Mg₃Si₉B₃₆C (R3m) by r2SCAN shifted to the HSE06 gap -> refractive index at long wavelengths 2.97, electronic permittivity 8.84, refractive index at 589 nm 3.25, birefringence at long wavelengths 0.068, birefringence at 589 nm 0.131, onset of direct absorption at 1 per μm 2.17 eV
TbRu2Si2 (I4/mmm) by r2SCAN -> field gradient Vzz (Ru) 6.10 ×10²¹ V/m², field gradient's asymmetry (Ru) 0.00, quadrupole coupling size (Ru) 67.9 MHz, highest NQR line (Ru) 20.4 MHz, field gradient Vzz (Si) 2.30 ×10²¹ V/m², field gradient's asymmetry (Si) 0.00
Ba₂GaGeN (P2₁/m), Ge_N by HSE06 -> transition level above valence band (+1/0) 0.14 eV, transition level below conduction band (+1/0) 0.24 eV, transition level above valence band (0/-1) 0.32 eV, transition level below conduction band (0/-1) 0.06 eV
SrRu₂Ge₂ (I4/mmm) by r2SCAN -> states at the Fermi level 0.36 per eV per atom
SrYPd₂P₂ (P3̄m1) by r2SCAN -> elastic constant (C11) 191 GPa, elastic constant (C12) 105 GPa, elastic constant (C13) 47.1 GPa, elastic constant (C33) 135 GPa, elastic constant (C44) 39.0 GPa, elastic constant (C14) 1.0 GPa
Ca2Pt3Si (R-3m) by r2SCAN -> lowest optical phonon at the zone centre (negative if imaginary) 76.59 cm⁻¹
alpha-quartz SiO2 (P3221) by r2SCAN -> elastic constant (C11) 86.4 GPa, elastic constant (C12) 8.5 GPa, elastic constant (C13) 12.0 GPa, elastic constant (C33) 106 GPa, elastic constant (C44) 59.0 GPa, elastic constant (C14) 18.2 GPa [measured: C11 86.7 GPa (α quartz, single crystal, constant electric field), C12 6.7 GPa (α-quartz, single crystal, approximately constant field), C13 12.4 GPa (α-quartz, single crystal, approximately constant field), C33 106.1 GPa (quartz, single crystal), C44 57.94 GPa (quartz, single crystal, constant electric field)]
BiAs₃S₆(102̄) slab (P2₁/m), top layer Bi, then S, from the bulk band edges by r2SCAN+rVV10 -> surface electron affinity 4.36 eV